Calculated properties

When Cu3AsS4 in Pmn21 is calculated with r²SCAN+rVV10, the maximum eigenvalue of the hole effective-mass tensor is 1.36 mₑ, the splitting between the top two valence bands at the VBM is 0.05 eV, the minimum CB to CB+1 separation ΔE_min around the CBM is 0.20 eV, the smallest energy separation to the next band among states near the valence band maximum is 0.01 eV, the max(⟨me*⟩, ⟨mh*⟩) is 0.93 mₑ and the contrast between the preferred directions of electrons and holes is 1.5. When GaHg₂LiSe₄ in I4̄ is calculated with r²SCAN+rVV10, the maximum eigenvalue of the hole effective-mass tensor is 0.85 mₑ, the splitting between the top two valence bands at the VBM is 0.00 eV, the minimum CB to CB+1 separation ΔE_min around the CBM is 1.93 eV and the smallest energy separation to the next band among states near the valence band maximum is 0.00 eV. When HgCs₂O₂ in I4/mmm is calculated with r²SCAN, the maximum eigenvalue of the hole effective-mass tensor is 2.48 mₑ, the density of states effective mass of holes mdh is 5.04 mₑ, the splitting between the top two valence bands at the VBM is 0.17 eV and the smallest energy separation to the next band among states near the valence band maximum is 0.00 eV. We ran r²SCAN on rocksalt ZnO and found that its maximum eigenvalue of the hole effective-mass tensor is 0.95 mₑ, its splitting between the top two valence bands at the VBM is 0.00 eV, its minimum CB to CB+1 separation ΔE_min around the CBM is 5.00 eV and its smallest energy separation to the next band among states near the valence band maximum is 0.00 eV. As measured, ZnO (wurtzite, P63mc) has a hole mass of 0.59 m_e (single value).